Computed values

Calculations on BaCd2 (Imma) with r2SCAN yield a total e–ph coupling constant of 0.51, a percentage of the electron-phonon coupling constant λ from the three lowest branches of 48 %, a superconducting transition temperature of 0.39 K, an anisotropic superconducting transition temperature of 0.43 K, a McMillan Tc of 0.48 K and a superconducting transition temperature from the Allen–Dynes formula of 0.49 K.

With PBEsol + spin-orbit coupling, we obtain for AuGa2 (Fm-3m) a total e–ph coupling constant of 0.51, a percentage of the electron-phonon coupling constant λ from the three lowest branches of 55 %, a superconducting transition temperature of 0.69 K, an anisotropic superconducting transition temperature of 0.74 K, a McMillan Tc of 0.86 K and a superconducting transition temperature from the Allen–Dynes formula of 0.88 K. In experiments on it, the electron–phonon coupling constant is 0.442 (fluorite, single crystal, by McMillan's formula, from measured Tc, assuming mu* = 0.1) and the superconducting temperature is 1.09 K (fluorite, single crystal, transition midpoint, nominal composition, minor second phase, ac magnetic susceptibility).

Calculations on Ca2VIr3 (P63/mmc) with r2SCAN yield a total e–ph coupling constant of 0.46, a percentage of the electron-phonon coupling constant λ from the three lowest branches of 12 %, a superconducting transition temperature of 0.74 K, an anisotropic superconducting transition temperature of 1.8 K, a McMillan Tc of 0.84 K and a superconducting transition temperature from the Allen–Dynes formula of 0.86 K.

Calculations on TiP-type HfAs with PBEsol + spin-orbit coupling yield a total e–ph coupling constant of 0.19, a percentage of the electron-phonon coupling constant λ from the three lowest branches of 21 %, a superconducting transition temperature of 0.00 K, an anisotropic superconducting transition temperature of 0.00 K, a phonon-enhanced Sommerfeld coefficient of 1.4 mJ/(K² mol of formula units) and a N(EF) for both spins of 0.25 per eV per atom.

With r2SCAN, we obtain for C36 NbZn2 (P63/mmc) a total e–ph coupling constant of 0.20, a percentage of the electron-phonon coupling constant λ from the three lowest branches of 4 %, a superconducting transition temperature of 0.00 K, an anisotropic superconducting transition temperature of 0.00 K, a phonon-enhanced Sommerfeld coefficient of 2.2 mJ/(K² mol of formula units) and a N(EF) for both spins of 0.26 per eV per atom.

With r2SCAN, we obtain for RhIn3 (P42/mnm) a total e–ph coupling constant of 0.42, a percentage of the electron-phonon coupling constant λ from the three lowest branches of 21 %, a superconducting transition temperature of 0.19 K, an anisotropic superconducting transition temperature of 0.26 K, a McMillan Tc of 0.22 K and a superconducting transition temperature from the Allen–Dynes formula of 0.23 K.

With r2SCAN, we obtain for Mg3Ni2Ga (Fd-3m) a total e–ph coupling constant of 0.19, a percentage of the electron-phonon coupling constant λ from the three lowest branches of 7 %, a superconducting transition temperature of 0.00 K, an anisotropic superconducting transition temperature of 0.00 K, a phonon-enhanced Sommerfeld coefficient of 6.5 mJ/(K² mol of formula units) and a N(EF) for both spins of 0.39 per eV per atom.

With r2SCAN, we obtain for ScZn2 (P63/mmc) a total e–ph coupling constant of 0.46, a percentage of the electron-phonon coupling constant λ from the three lowest branches of 12 %, a superconducting transition temperature of 0.80 K, an anisotropic superconducting transition temperature of 0.91 K, a McMillan Tc of 0.89 K and a superconducting transition temperature from the Allen–Dynes formula of 0.91 K.

With r2SCAN, we obtain for ErNi4Cd (F-43m) a total e–ph coupling constant of 0.14, a percentage of the electron-phonon coupling constant λ from the three lowest branches of 12 %, a SC transition temperature with 4f magnetism ignored of 0.00 K, a superconducting transition temperature from an anisotropic calculation without 4f moments of 0.00 K, a phonon-enhanced Sommerfeld coefficient of 10 mJ/(K² mol of formula units) and a N(EF) for both spins of 0.62 per eV per atom.

With PBEsol + spin-orbit coupling, we obtain for Sc3Ir2PdSn3 (P-62m) a total e–ph coupling constant of 0.18, a percentage of the electron-phonon coupling constant λ from the three lowest branches of 35 %, a superconducting transition temperature of 0.00 K, an anisotropic superconducting transition temperature of 0.00 K, a phonon-enhanced Sommerfeld coefficient of 4.7 mJ/(K² mol of formula units) and a N(EF) for both spins of 0.19 per eV per atom.

Calculations on FeRh4Si2 (R-3m) with PBEsol yield an electron-phonon mass enhancement parameter λ of minority-spin carriers of 0.053 and an electron–phonon transport coupling constant λtr for minority-spin carriers of 0.047.

With r2SCAN, we obtain for DyRhIn5 (P4/mmm) a total e–ph coupling constant of 0.31, a percentage of the electron-phonon coupling constant λ from the three lowest branches of 21 %, a SC transition temperature with 4f magnetism ignored of 0.00 K, a superconducting transition temperature from an anisotropic calculation without 4f moments of 0.00 K, a phonon-enhanced Sommerfeld coefficient of 6.7 mJ/(K² mol of formula units) and a N(EF) for both spins of 0.31 per eV per atom.